Simulation summary

PET-OMAD-S (machine-learned potential) predicts that B2 AuY has an average linear thermal expansion coefficient at 300 K of 14.59 ×10⁻⁶ K⁻¹, a Grüneisen constant γ at 300 K of 2.141, a C_p at 300 K of 50.36 J/(mol K) and an entropy at 298.15 K of 100.80 J/(mol K).